| crystal | symmetry | case | method | result |
|---|---|---|---|---|
| Mg₂HgCdSe₄ | I-42m, #121 | - | r2SCAN+rVV10 | formation energy -0.96 eV/atom |
| AgIn(SeO₄)₂ | C2/m, #12 | conduction electrons | HSE06 with spin–orbit coupling | highest power factor over relaxation time (300 K) 2.7 ×10¹⁰ W/(m K² s); highest power factor over relaxation time (600 K) 7.5 ×10¹⁰ W/(m K² s); highest power factor over relaxation time (900 K) 13 ×10¹⁰ W/(m K² s) |